HISS predicts that Cs2PdF3Cl (Amm2) has a cell volume V of 375.9 Å³, a number of atoms in the cell of 14 and a volume per atom of 26.85 Å³.
HSEsol gives cesium metazirconate (Cmcm) a cell volume V of 502.1 Å³ and a number of atoms in the cell of 24.